Computed values

With hybrid DFT (HSE06), we obtain for CaAgAsO4 (Pnma) a net magnetic moment per f.u. of 0.00 μ_B. Calculations on inverse spinel Zn2SnO4 (Imma) with r²SCAN+rVV10 yield a net magnetic moment of 0.00 μB per formula unit. Calculations on cubic PtAg (Fd-3m, cubic) with DFT (r2SCAN) yield a net magnetic moment per f.u. of 0.00 μ_B. With DFT (r2SCAN), we obtain for Ti4CuC3 (P63/mmc) a total magnetic moment of 0.5 μB per formula unit. With DFT (PBEsol), we obtain for rhombohedral Fe4Co3 (R3, rhombohedral) (remark: another spin order may be lower) a total spin moment of 14.76 μB/formula unit. Calculations on monoclinic BaY2F8 (BYF) (C2/m, monoclinic) with DFT (r2SCAN) yield a magnetic moment of 0.00 μB per formula unit. With r²SCAN+U, we obtain for rhombohedral K3Mo4O12 (R-3, rhombohedral) a total spin moment per formula unit of 0.00 μB. Calculations on tetragonal K2NiF4 (potassium tetrafluoronickelate(II)) (I4/mmm, tetragonal) with hybrid DFT (HSE06) yield a total magnetic moment per formula unit of 0.00 μB. With DFT (r2SCAN), we obtain for tetragonal CaNi2As2 (I4/mmm, tetragonal) a magnetic moment per formula unit of 0.00 μB. With r²SCAN+rVV10, we obtain for monoclinic Na2(ClO4)2·H2O (C2/c, monoclinic) a net magnetic moment of 0.00 μB per formula unit. Calculations on Heusler MnFe2Si with PBEsol+SOC (remark: other calculations of this phase find no net moment) yield a net magnetic moment per f.u. of 3.0 μ_B. Calculations on Ge5Te6 (Pm) with HSE06+D3 yield a magnetic moment per formula unit of 0.00 μB. With DFT (r2SCAN), we obtain for NaLaMg7As6 (P312) a net moment per formula unit of 0.00 μB. Calculations on orthorhombic Co2InNi (Cmmm, orthorhombic) with revTPSS (remark: another spin order may be lower) yield a net magnetisation of 3.02 μB per formula unit. With DFT (PBEsol), we obtain for tetragonal MnFe2Pt2Ni5 (P4/mmm, tetragonal) (remark: another spin order may be lower) a magnetic moment of 11.70 μB/formula unit. Calculations on SrWO4 (P21/c) with DFT (r2SCAN) yield a total spin moment of 0.00 μB per formula unit. Calculations on tetragonal NaPrO2 (I41/amd, tetragonal) with DFT (r2SCAN) (remark: 4f moments left out) yield a magnetic moment per formula unit of 0.00 μB. Calculations on Sr4SnN4 (P21/c) with DFT (r2SCAN) yield a total spin moment of 0.00 μB/formula unit. Calculations on tetragonal UPS (P4/nmm, tetragonal) with PBEsol+SOC (remark: doubtful) yield a total magnetic moment per formula unit of 1.30 μB. Calculations on rhombohedral AlGeTe (R-3m, rhombohedral) with r²SCAN+rVV10 yield a total spin moment of 0.00 μB per formula unit. Calculations on rhombohedral BiNiO3 (bismuth nickelate) (R3c, rhombohedral) with DFT (r2SCAN) yield a net moment of 0.00 μB/formula unit. Calculations on monoclinic ScNbO4 (scandium niobate) (C2/m, monoclinic) with DFT (r2SCAN) yield a total magnetic moment of 0.00 μB/formula unit. Calculations on tetragonal Sc6CoIr3Sn2 (I4mm, tetragonal) with hybrid DFT (HSE06) (remark: another spin order may be lower) yield a magnetic moment of 0.98 μB per formula unit. Calculations on Ta3PdH3 (Pmma) with DFT (PBE) yield a total magnetic moment per formula unit of 0.00 μB. With WC, we obtain for cubic MoCu3 (Pm-3m, cubic) (remark: not the ground state) a magnetic moment of 1.47 μB/formula unit. Calculations on orthorhombic Zr4TaWTc4C5 (Pmmn, orthorhombic) with DFT (r2SCAN) yield a magnetic moment per formula unit of 0.00 μB. With r²SCAN+rVV10, we obtain for orthorhombic Ba2CuO3 (Immm, orthorhombic) a net magnetisation of 0.00 μB per formula unit. With DFT (r2SCAN), we obtain for orthorhombic PrPa2Ni3 (Cmcm, orthorhombic) (remark: 4f moments left out) a magnetic moment of 0.00 μB/formula unit. With DFT (r2SCAN), we obtain for La2Ni3MnGe4 (P-4m2) (remark: other calculations of this phase find no net moment) a net moment per formula unit of 3.57 μB. Calculations on Fe2CoNiB2 (Fmm2) with RPBE (remark: another spin order may be lower) yield a magnetic moment of 4.30 μB/formula unit. With r²SCAN+rVV10, we obtain for orthorhombic ErBiS3 (Pnma, orthorhombic) (remark: 4f moments left out) a total spin moment of 0.00 μB per formula unit. With DFT (r2SCAN), we obtain for tetragonal WMnRh2 (P4/mmm, tetragonal) a magnetic moment of 2.61 μB/formula unit.